Computed values

compound; symmetry; system; functional; result
Ti2GeAsTe2; P-4m2; -; DFT (LDA); lowest optical phonon at the zone centre (negative if imaginary) 71.55 cm⁻¹
SrPbCdO2Cl2; Cm; -; DFT-PBEsol; "lowest optical phonon at the zone centre (negative if imaginary) 59.27 cm⁻¹; mean electronic relative permittivity 4.328; long-wavelength refractive index (mean over directions) 2.080"
CsO4I; F-43m; -; DFT-HSE06; lowest optical phonon at the zone centre (negative if imaginary) -85.47 cm⁻¹
Ge2ZrTiO8; Cmm2; -; DFT-PBEsol; lowest optical phonon at the zone centre (negative if imaginary) 40.75 cm⁻¹
Sr2IrO3; Immm; -; DFT-PBEsol; lowest optical phonon at the zone centre (negative if imaginary) 113.8 cm⁻¹
SrAg2Ga; R-3m; -; DFT-r2SCAN; lowest optical phonon at the zone centre (negative if imaginary) 43.57 cm⁻¹
ScIn3GaN5; R3m; -2.25% biaxial strain in the (0001) plane, other dimensions held; PET-MAD-S 1.6+D3(BJ) (machine-learned potential); lowest optical phonon at the zone centre (negative if imaginary) 47.25 cm⁻¹
WH; P63/mmc; (0001) plane strained biaxially by -1.5%; MACE-MPA-0 (machine-learned potential); lowest optical phonon at the zone centre (negative if imaginary) 115.5 cm⁻¹
In6AsSb5; Amm2; -; DFT-PBEsol; lowest optical phonon at the zone centre (negative if imaginary) 17.57 cm⁻¹
CaRuO4; I41/a; (001) plane strained biaxially by -1%; DFT-HSE06; lowest optical phonon at the zone centre (negative if imaginary) 81.09 cm⁻¹
CsKIn2Pb2; P4mm; -; DFT-r2SCAN; lowest optical phonon at the zone centre (negative if imaginary) 25.21 cm⁻¹
Ga3AlNAs3; Pmm2; -; PET-MAD-S 1.6 (machine-learned potential); lowest optical phonon at the zone centre (negative if imaginary) 72.71 cm⁻¹